{"compound": "Ag3Al5Se9", "space_group": "No. 14", "method": "r2SCAN+rVV10", "calculated electronic band gap [eV]": 1.99}
{"compound": "Cu2SnTe3", "space_group": "No. 44", "system": "at 2 GPa", "method": "hybrid DFT (HSE06)", "remark": "doubtful", "calculated electronic band gap [eV]": 0.30}
{"compound": "Ru2HfGe", "space_group": "No. 225", "method": "hybrid DFT (HSE06)", "calculated electronic band gap [eV]": 0.53}
{"compound": "Ba3SrNi2H8", "space_group": "No. 38", "method": "vdW-DF3-opt2", "calculated electronic band gap [eV]": 0.62}
{"compound": "HfZrIr4", "space_group": "No. 216", "method": "hybrid DFT (HSE06)", "calculated electronic band gap [eV]": 0.00}
{"compound": "TlRbLi2TeSe", "space_group": "No. 6", "method": "HSEsol", "calculated electronic band gap [eV]": 1.94}
{"compound": "Sr2CePuO6", "space_group": "P21/c", "method": "hybrid DFT (HSE06)", "calculated electronic band gap [eV]": 3.05}
{"compound": "Fe3N2", "space_group": "No. 139", "system": "-0.75% [100] uniaxial strain", "method": "WC", "remark": "not the ground state", "calculated electronic band gap [eV]": 0.00}
{"compound": "SrVSbO6", "space_group": "No. 8", "method": "DFT-PBEsol", "calculated electronic band gap [eV]": 1.83}
{"compound": "(11-20)-oriented Mo2CoNiSi2 surface", "space_group": "No. 160", "system": "3.9 Å thin film", "method": "DFT (r2SCAN)", "calculated electronic band gap [eV]": 0.00}
{"compound": "CdZnSnO4", "space_group": "Pmma", "system": "-3% uniaxial strain along [001]", "method": "MS2", "calculated electronic band gap [eV]": 0.85}
{"compound": "Cd4HgS4Se", "space_group": "No. 160", "method": "hybrid DFT (HSE06)", "calculated electronic band gap [eV]": 1.35}